First-principles data

| formula | space group | functional | calculated band gap [eV] |
|---|---|---|---|
| Ga5As3Te3 | Pmm2, orthorhombic | r2SCAN+rVV10 | 0.00 |